Calculated properties

Rh4Sn3Te (Pm, No. 6)
functional: r²SCAN
conventional cell volume (Z = 1): 149.2 Å³

bcc tantalum
functional: r2SCAN+D4
conventional cell volume: 35.96 Å³
number of atoms in the cell: 2

ScZrRuCo (F-43m, No. 216)
functional: PET-OMat-S (machine-learned potential)
conventional cell volume: 262.9 Å³
number of formula units Z: 4
volume per atom: 16.43 Å³

MgCo2S4 (magnesium cobalt sulfide) (Fd-3m, No. 227)
functional: LDA
conventional cell volume (56 atoms): 882.6 Å³

Cs2Li3VO4 (Ibam, No. 72)
functional: PBE+U
conventional cell volume: 634.4 Å³
number of atoms in the cell: 40
volume per atom: 15.86 Å³

Co3Pt2Cu3 (P4mm, No. 99)
functional: EAM (force field)
conventional cell volume (Z = 1): 94.84 Å³

hcp gold
functional: r²SCAN
conventional cell volume (2 atoms): 35.27 Å³

Ti2TaNbC4 (Cm, No. 8)
functional: r²SCAN
conventional cell volume: 171.4 Å³
number of formula units Z: 2

V2TaSi2 (P4/mbm, No. 127)
functional: rSCAN
conventional cell volume: 139.5 Å³
number of formula units Z: 2

RbZn4P2As (P4/mmm, No. 123)
functional: PBEsol+SOC
conventional cell volume: 165.5 Å³
number of formula units Z: 1
volume per atom: 20.69 Å³

MoSi (P2_13, No. 198)
functional: SevenNet-0 (machine-learned potential)
conventional cell volume: 117.0 Å³
number of formula units Z: 4

Ag5Pd (P-62m, No. 189)
functional: r²SCAN
conventional cell volume (Z = 1): 101.1 Å³

LiCaYF6 (I4_1/a, No. 88)
functional: r²SCAN
conventional cell volume: 911.5 Å³
number of atoms in the cell: 72

Ag2FeNpO6 (C2/m, No. 12)
functional: r2SCAN+U
conventional cell volume: 246.4 Å³
number of formula units Z: 2

RhSbS (P2_13, No. 198)
functional: PET-MAD-S 1.6 (machine-learned potential)
conventional cell volume (Z = 4): 224.2 Å³

GeO2 (germanium dioxide) (I4_1/amd, No. 141)
functional: PET-OMAD-S (machine-learned potential)
conventional cell volume: 125.8 Å³
number of atoms in the cell: 12

BaSrCu4V4O16 (I-42d, No. 122)
functional: r²SCAN
conventional cell volume: 1309 Å³
number of formula units Z: 4

YbCrO3 (Pnma)
functional: r2SCAN+U
conventional cell volume (20 atoms): 214.0 Å³
volume per atom: 10.70 Å³

CuAu-ordered InGaSb2 (P-4m2)
functional: GGA-PBE
conventional cell volume: 132.7 Å³
number of formula units Z: 1

Cd2Zn3S3Se2 (R3m, No. 160)
functional: r²SCAN
conventional cell volume (hexagonal axes): 692.0 Å³
number of atoms in the cell: 30

BeHg4S2Se3 (Imm2, No. 44)
functional: r²SCAN
conventional cell volume: 508.8 Å³
number of formula units Z: 2

HfZrVSe6 (R3, No. 146)
functional: rVV10
conventional cell volume (hexagonal axes, Z = 3): 652.5 Å³

AlGaNAs (P-6m2, No. 187)
functional: PBE+D3(BJ)
conventional cell volume: 79.47 Å³
number of formula units Z: 1
volume per atom: 19.87 Å³

Rb2MgNiCl6 (P-3m1, No. 164)
functional: r2SCAN+rVV10
conventional cell volume: 482.2 Å³
number of formula units Z: 2
volume per atom: 24.11 Å³

BaSrCa2Bi2O (I4mm, No. 107)
functional: MACE-MPA-0+D3(BJ) (machine-learned potential)
conventional cell volume: 411.0 Å³
number of atoms in the cell: 14
volume per atom: 29.36 Å³

BaNbO3 (R-3m, No. 166)
functional: GGA-PBE
conventional cell volume (hexagonal axes, 15 atoms): 211.2 Å³

Sc3Cu4 (I4/mmm)
functional: r²SCAN
conventional cell volume (Z = 2): 227.7 Å³

InGa2Al3Sb6 (P3m1, No. 156)
functional: LDA
conventional cell volume (12 atoms): 353.2 Å³
volume per atom: 29.44 Å³

La2CoCrO6 (P2_1/c, No. 14)
functional: r2SCAN+U
conventional cell volume (Z = 2): 229.4 Å³
volume per atom: 11.47 Å³

Nb2W2Mo (C2/m, No. 12)
functional: PET-MAD-S 1.6 (machine-learned potential)
conventional cell volume: 166.9 Å³
number of formula units Z: 2
volume per atom: 16.69 Å³

Mg3ZnO4 (Cmmm, No. 65)
functional: r²SCAN
conventional cell volume: 149.9 Å³
number of formula units Z: 2
volume per atom: 9.370 Å³

GdCuPbSe3 (Pnma)
functional: PBE+U
conventional cell volume: 605.5 Å³
number of formula units Z: 4